{"formula": "monoclinic Hf2Ti4Ga3C3", "sg": "No. 15", "xc": "r2SCAN", "Hf-site V_zz [×10²¹ V/m²]": 11.2, "asymmetry parameter of the electric field gradient at Hf": 0.01, "Hf quadrupolar coupling constant C_Q (absolute value) [MHz]": 916, "highest zero-field quadrupole resonance frequency of the Hf nuclei [MHz]": 196}
{"formula": "orthorhombic CaMg2Ga6", "sg": "No. 71", "xc": "r2SCAN", "Ca-site V_zz [×10²¹ V/m²]": 2.06, "asymmetry parameter of the electric field gradient at Ca": 0.66, "Ca quadrupolar coupling constant C_Q (absolute value) [MHz]": 2.03, "highest zero-field quadrupole resonance frequency of the Ca nuclei [MHz]": 0.415, "Mg-site V_zz [×10²¹ V/m²]": -0.82, "asymmetry parameter of the electric field gradient at Mg": 0.16}
{"formula": "tetragonal NaCa2SbO", "sg": "No. 123", "xc": "r2SCAN", "Na-site V_zz [×10²¹ V/m²]": -2.18, "asymmetry parameter of the electric field gradient at Na": 0.00, "Na quadrupolar coupling constant C_Q (absolute value) [MHz]": 5.49, "highest zero-field quadrupole resonance frequency of the Na nuclei [MHz]": 2.75, "Ca-site V_zz [×10²¹ V/m²]": -5.12, "asymmetry parameter of the electric field gradient at Ca": 0.05}
{"formula": "NaAg2SbS4", "sg": "I-42m", "xc": "r²SCAN+rVV10", "Sb-site V_zz [×10²¹ V/m²]": 1.98, "asymmetry parameter of the electric field gradient at Sb": 0.00, "Sb quadrupolar coupling constant C_Q (absolute value) [MHz]": 26.0, "highest zero-field quadrupole resonance frequency of the Sb nuclei [MHz]": 7.80, "S-site V_zz [×10²¹ V/m²]": 17.7, "asymmetry parameter of the electric field gradient at S": 0.38}
{"formula": "orthorhombic Ca2NiRh2", "sg": "No. 71", "xc": "r2SCAN", "Ca-site V_zz [×10²¹ V/m²]": -2.82, "asymmetry parameter of the electric field gradient at Ca": 0.46, "Ca quadrupolar coupling constant C_Q (absolute value) [MHz]": 2.78, "highest zero-field quadrupole resonance frequency of the Ca nuclei [MHz]": 0.583, "Ni-site V_zz [×10²¹ V/m²]": -3.72, "asymmetry parameter of the electric field gradient at Ni": 0.66}
{"formula": "LiBS3", "sg": "Pnma", "xc": "r2SCAN", "Li-site V_zz [×10²¹ V/m²]": 0.17, "asymmetry parameter of the electric field gradient at Li": 0.11, "Li quadrupolar coupling constant C_Q (absolute value) [MHz]": 0.164, "highest zero-field quadrupole resonance frequency of the Li nuclei [MHz]": 0.082, "B-site V_zz [×10²¹ V/m²]": -0.193, "asymmetry parameter of the electric field gradient at B": 0.13}
{"formula": "orthorhombic BaCaGaGe", "sg": "No. 38", "xc": "r2SCAN", "Ge-site V_zz [×10²¹ V/m²]": -6.68, "asymmetry parameter of the electric field gradient at Ge": 0.02, "Ge quadrupolar coupling constant C_Q (absolute value) [MHz]": 31.7, "highest zero-field quadrupole resonance frequency of the Ge nuclei [MHz]": 5.28}
{"formula": "CrMnP", "sg": "P-62m", "xc": "r2SCAN", "Cr-site V_zz [×10²¹ V/m²]": 1.64, "asymmetry parameter of the electric field gradient at Cr": 0.56, "Cr quadrupolar coupling constant C_Q (absolute value) [MHz]": 5.93, "highest zero-field quadrupole resonance frequency of the Cr nuclei [MHz]": 3.12, "Mn-site V_zz [×10²¹ V/m²]": 4.01, "asymmetry parameter of the electric field gradient at Mn": 0.06}
{"formula": "orthorhombic BaAgP", "sg": "No. 63", "xc": "r²SCAN+rVV10", "P-site V_zz [×10²¹ V/m²]": -4.15, "asymmetry parameter of the electric field gradient at P": 0.62}
{"formula": "trigonal ZrPoS", "sg": "No. 156", "xc": "r²SCAN+rVV10", "S-site V_zz [×10²¹ V/m²]": 0.48, "asymmetry parameter of the electric field gradient at S": 0.00, "S quadrupolar coupling constant C_Q (absolute value) [MHz]": 0.800, "highest zero-field quadrupole resonance frequency of the S nuclei [MHz]": 0.400}
{"formula": "tetragonal MoPd5Ag2", "sg": "No. 139", "xc": "r2SCAN", "Mo-site V_zz [×10²¹ V/m²]": -2.23, "asymmetry parameter of the electric field gradient at Mo": 0.11, "Mo quadrupolar coupling constant C_Q (absolute value) [MHz]": 1.19, "highest zero-field quadrupole resonance frequency of the Mo nuclei [MHz]": 0.355, "Ag-site V_zz [×10²¹ V/m²]": -1.16, "asymmetry parameter of the electric field gradient at Ag": 0.02}
{"formula": "orthorhombic RbBaTaS4", "sg": "No. 62", "xc": "r²SCAN+rVV10", "Rb-site V_zz [×10²¹ V/m²]": 1.64, "asymmetry parameter of the electric field gradient at Rb": 0.18, "Rb quadrupolar coupling constant C_Q (absolute value) [MHz]": 5.28, "highest zero-field quadrupole resonance frequency of the Rb nuclei [MHz]": 2.65, "Ba-site V_zz [×10²¹ V/m²]": 7.38, "asymmetry parameter of the electric field gradient at Ba": 0.94}
{"formula": "tetragonal YAl2Sn", "sg": "No. 123", "xc": "r2SCAN", "Y-site V_zz [×10²¹ V/m²]": -1.01, "asymmetry parameter of the electric field gradient at Y": 0.00, "Al-site V_zz [×10²¹ V/m²]": 2.11, "asymmetry parameter of the electric field gradient at Al": 0.59, "Al quadrupolar coupling constant C_Q (absolute value) [MHz]": 7.50, "highest zero-field quadrupole resonance frequency of the Al nuclei [MHz]": 2.12}
{"formula": "rhombohedral CaMgTi2O6", "sg": "No. 146", "xc": "r2SCAN", "Ca-site V_zz [×10²¹ V/m²]": 2.36, "asymmetry parameter of the electric field gradient at Ca": 0.00, "Ca quadrupolar coupling constant C_Q (absolute value) [MHz]": 2.33, "highest zero-field quadrupole resonance frequency of the Ca nuclei [MHz]": 0.499, "Mg-site V_zz [×10²¹ V/m²]": -0.015, "asymmetry parameter of the electric field gradient at Mg": 0.00}
{"formula": "Cu3Se2", "sg": "P-421m", "xc": "r2SCAN", "Se-site V_zz [×10²¹ V/m²]": 5.57, "asymmetry parameter of the electric field gradient at Se": 0.83}
{"formula": "tetragonal NiPt12In3", "sg": "No. 123", "xc": "r2SCAN", "Ni-site V_zz [×10²¹ V/m²]": -2.12, "Ni quadrupolar coupling constant C_Q (absolute value) [MHz]": 8.29, "highest zero-field quadrupole resonance frequency of the Ni nuclei [MHz]": 4.56}
{"formula": "tetragonal BaGa2Se4", "sg": "No. 97", "xc": "r²SCAN+rVV10", "Ba-site V_zz [×10²¹ V/m²]": 3.96, "asymmetry parameter of the electric field gradient at Ba": 0.00, "Ba quadrupolar coupling constant C_Q (absolute value) [MHz]": 22.6, "highest zero-field quadrupole resonance frequency of the Ba nuclei [MHz]": 11.3, "Ga-site V_zz [×10²¹ V/m²]": -1.26, "asymmetry parameter of the electric field gradient at Ga": 0.76}
{"formula": "tetragonal Zn2Al2Sn", "sg": "No. 139", "xc": "r2SCAN", "Zn-site V_zz [×10²¹ V/m²]": -3.93, "asymmetry parameter of the electric field gradient at Zn": 0.00, "Zn quadrupolar coupling constant C_Q (absolute value) [MHz]": 11.6, "highest zero-field quadrupole resonance frequency of the Zn nuclei [MHz]": 3.48, "Al-site V_zz [×10²¹ V/m²]": 0.72, "asymmetry parameter of the electric field gradient at Al": 0.00}
{"formula": "tetragonal Cs9ScO4", "sg": "No. 140", "xc": "r²SCAN+rVV10", "Sc-site V_zz [×10²¹ V/m²]": -1.21, "asymmetry parameter of the electric field gradient at Sc": 0.00, "Sc quadrupolar coupling constant C_Q (absolute value) [MHz]": 6.44, "highest zero-field quadrupole resonance frequency of the Sc nuclei [MHz]": 1.38, "O-site V_zz [×10²¹ V/m²]": -2.57, "asymmetry parameter of the electric field gradient at O": 0.31}
{"formula": "tetragonal Ti2VAl", "sg": "No. 123", "xc": "r2SCAN", "Ti-site V_zz [×10²¹ V/m²]": 0.12, "asymmetry parameter of the electric field gradient at Ti": 0.00, "Ti quadrupolar coupling constant C_Q (absolute value) [MHz]": 0.744, "highest zero-field quadrupole resonance frequency of the Ti nuclei [MHz]": 0.159, "V-site V_zz [×10²¹ V/m²]": 2.36, "asymmetry parameter of the electric field gradient at V": 0.00}
{"formula": "hexagonal AgTaS2", "sg": "No. 194", "xc": "r2SCAN", "S-site V_zz [×10²¹ V/m²]": 4.24, "asymmetry parameter of the electric field gradient at S": 0.00, "S quadrupolar coupling constant C_Q (absolute value) [MHz]": 7.11, "highest zero-field quadrupole resonance frequency of the S nuclei [MHz]": 3.56}
{"formula": "rhombohedral BaHg(SeO4)2", "sg": "No. 148", "xc": "r2SCAN", "Ba-site V_zz [×10²¹ V/m²]": -1.44, "asymmetry parameter of the electric field gradient at Ba": 0.00, "Ba quadrupolar coupling constant C_Q (absolute value) [MHz]": 8.23, "highest zero-field quadrupole resonance frequency of the Ba nuclei [MHz]": 4.12, "Se-site V_zz [×10²¹ V/m²]": -0.78, "asymmetry parameter of the electric field gradient at Se": 0.00}
{"formula": "orthorhombic CoRu5Al6", "sg": "No. 71", "xc": "r2SCAN", "Co-site V_zz [×10²¹ V/m²]": 1.67, "asymmetry parameter of the electric field gradient at Co": 0.41, "Co quadrupolar coupling constant C_Q (absolute value) [MHz]": 16.9, "highest zero-field quadrupole resonance frequency of the Co nuclei [MHz]": 3.57}
{"formula": "orthorhombic ScAsSe", "sg": "No. 62", "xc": "r2SCAN", "Sc-site V_zz [×10²¹ V/m²]": 0.96, "asymmetry parameter of the electric field gradient at Sc": 0.98, "Sc quadrupolar coupling constant C_Q (absolute value) [MHz]": 5.09, "highest zero-field quadrupole resonance frequency of the Sc nuclei [MHz]": 0.978, "As-site V_zz [×10²¹ V/m²]": -25.1, "asymmetry parameter of the electric field gradient at As": 0.26}
{"formula": "orthorhombic CaPd2Sn", "sg": "No. 59", "xc": "r2SCAN", "Ca-site V_zz [×10²¹ V/m²]": -2.51, "asymmetry parameter of the electric field gradient at Ca": 0.23, "Ca quadrupolar coupling constant C_Q (absolute value) [MHz]": 2.48, "highest zero-field quadrupole resonance frequency of the Ca nuclei [MHz]": 0.529, "Pd-site V_zz [×10²¹ V/m²]": 8.37, "asymmetry parameter of the electric field gradient at Pd": 0.13}
{"formula": "Nb4Fe5Zn", "sg": "P4/mmm", "xc": "r2SCAN", "Zn-site V_zz [×10²¹ V/m²]": -1.75, "asymmetry parameter of the electric field gradient at Zn": 0.00, "Zn quadrupolar coupling constant C_Q (absolute value) [MHz]": 5.15, "highest zero-field quadrupole resonance frequency of the Zn nuclei [MHz]": 1.54}
{"formula": "monoclinic CdGa2Br2Cl2", "sg": "No. 12", "xc": "r²SCAN+rVV10", "Cd-site V_zz [×10²¹ V/m²]": 2.11, "asymmetry parameter of the electric field gradient at Cd": 0.50, "Ga-site V_zz [×10²¹ V/m²]": -2.52, "asymmetry parameter of the electric field gradient at Ga": 0.39, "Ga quadrupolar coupling constant C_Q (absolute value) [MHz]": 10.4, "highest zero-field quadrupole resonance frequency of the Ga nuclei [MHz]": 5.35}
{"formula": "trigonal PbGaTeO6", "sg": "No. 163", "xc": "r2SCAN", "Te-site V_zz [×10²¹ V/m²]": 4.01, "asymmetry parameter of the electric field gradient at Te": 0.00, "O-site V_zz [×10²¹ V/m²]": -11.3, "asymmetry parameter of the electric field gradient at O": 0.81, "O quadrupolar coupling constant C_Q (absolute value) [MHz]": 6.99, "highest zero-field quadrupole resonance frequency of the O nuclei [MHz]": 1.91}
{"formula": "tetragonal Y3Mg2Zn", "sg": "No. 123", "xc": "r2SCAN", "Mg-site V_zz [×10²¹ V/m²]": 0.01, "Zn-site V_zz [×10²¹ V/m²]": -0.58, "asymmetry parameter of the electric field gradient at Zn": 0.00, "Zn quadrupolar coupling constant C_Q (absolute value) [MHz]": 1.72, "highest zero-field quadrupole resonance frequency of the Zn nuclei [MHz]": 0.517}
{"formula": "monoclinic Co3ZnB2", "sg": "No. 12", "xc": "r2SCAN", "Zn-site V_zz [×10²¹ V/m²]": -3.06, "asymmetry parameter of the electric field gradient at Zn": 0.40, "Zn quadrupolar coupling constant C_Q (absolute value) [MHz]": 9.03, "highest zero-field quadrupole resonance frequency of the Zn nuclei [MHz]": 2.63}
{"formula": "rhombohedral GeP2S6", "sg": "No. 146", "xc": "r²SCAN+rVV10", "Ge-site V_zz [×10²¹ V/m²]": -0.49, "asymmetry parameter of the electric field gradient at Ge": 0.00, "Ge quadrupolar coupling constant C_Q (absolute value) [MHz]": 2.33, "highest zero-field quadrupole resonance frequency of the Ge nuclei [MHz]": 0.389}
{"formula": "orthorhombic PrRhGe", "sg": "No. 62", "xc": "r2SCAN", "Rh-site V_zz [×10²¹ V/m²]": 7.36, "asymmetry parameter of the electric field gradient at Rh": 0.25, "Ge-site V_zz [×10²¹ V/m²]": 4.29, "asymmetry parameter of the electric field gradient at Ge": 0.15, "Ge quadrupolar coupling constant C_Q (absolute value) [MHz]": 20.3, "highest zero-field quadrupole resonance frequency of the Ge nuclei [MHz]": 3.38}